First-principles data

Compound & Space group & Case & Theory & Remark & Result \\
\hline
ScCo$_2$TaO$_6$ & R3 & - & DFT-PBEsol & - & Poisson's ratio (Hill average) 0.343; longitudinal speed of sound in a polycrystal 6.240 km/s; transverse speed of sound in a polycrystal 3.048 km/s; elastic Debye temperature 468.6 K \\
Sr$_2$MgCrN$_4$ & Pmmn & - & r2SCAN + SOC & The undoped crystal's own electrons and holes change the coefficient by 10 μV/K or more up to 10¹⁸ per cm³ at 900 K, and the second set's often at heavier doping and lower temperature too. Those values hang on the gap, and on giving electrons and holes the same relaxation time. r2SCAN usually makes a gap too narrow. HSE06 gives these bands a gap of 1.97 eV & undoped conductivity over relaxation time (a, 600 K) 9.2e-05 ×10¹⁸ per Ω m s; undoped conductivity over relaxation time (a, 900 K) 0.0085 ×10¹⁸ per Ω m s; undoped conductivity over relaxation time (b, 600 K) 0.00011 ×10¹⁸ per Ω m s; undoped conductivity over relaxation time (b, 900 K) 0.0094 ×10¹⁸ per Ω m s; undoped conductivity over relaxation time (c, 600 K) 3.2e-05 ×10¹⁸ per Ω m s; undoped conductivity over relaxation time (c, 900 K) 0.0024 ×10¹⁸ per Ω m s \\
ZrNi$_2$ (110) surface & Fd$\bar{3}$m & top layer Ni, then ZrNi & DFT-r2SCAN & - & work function 4.30 eV \\
Ge$_3$Te$_2$Se & P3m1 & - & r2SCAN and r2SCAN+rVV10 & - & largest Pockels coefficient 39.0 pm/V; largest n3r 7426 pm/V; largest n3r over the permittivity along the field 86.1 pm/V \\
Pd5Bi2Sb2 & C2/m & - & DFT-r2SCAN & - & bulk modulus 83 GPa \\
KCoMoCl$_6$ & C2 & - & r2SCAN+U+rVV10 & - & electron density of states mass 21 m_e; effective density of conduction states at 300 K 2.5e+21 per cm³; distance to the next conduction band of its spin 0.66 eV; distance to the conduction bottom of the other spin 1.16 eV; hole mass 3.5 m_e; hole density of states mass 2.1 m_e \\
CaZr$_{0.375}$V$_{0.625}$O$_3$ & Pnma & statistically disordered mixed crystal & DFT-HSE06 & - & calculated band gap 2.47 eV \\
Lu$_4$Sc$_2$IrO$_{12}$ & P1 & - & vdW-DF-C09 & doubtful: it includes the strain energy of another functional's geometry & formation energy -3.24 eV per atom \\
VNiGe (010) surface & Pnma & film thickness 5.4 Å & DFT-r2SCAN & - & calculated band gap 0.00 eV \\
Ba$_2$SbO$_4$ & I4/mmm & - & DFT-r2SCAN & - & daylight through a 10 nm film 98 %; width of hyperbolic range 1.43 eV; mean interband ε2 from 800 to 2500 nm 0.00 \\
SnO$_2$(100) grown on BeO(11$\bar{2}$0) & - & - & r2SCAN+rVV10 with HSE06 band edges & - & valence offset (film less substrate) -0.21 eV; conduction offset (film less substrate) -6.96 eV \\
C$_{28}$H$_{22}$Br$_4$O$_4$ & P$\bar{1}$ & - & r2SCAN+rVV10 & - & distance to the next valence band 0.27 eV \\